First-principles data

Calculations on BaTiO2S [P4/mmm] with CHGNet 0.3.0 (machine-learned potential) yield a cell volume V of 81.98 Å³ and a number of formula units Z of 1.
Calculations on Ir8Co [No. 139] with MACE-MPA-0 (machine-learned potential) yield a cell volume V (Z = 2) of 253.8 Å³ and a volume per atom of 14.10 Å³.
Calculations on In5GaAs6 [No. 8] with TPSS yield a volume of the unit cell of 676.5 Å³ and a number of formula units Z of 2.
With r2SCAN meta-GGA, we obtain for ZrVO [P4/nmm] a cell volume V of 76.32 Å³ and a number of formula units Z of 2.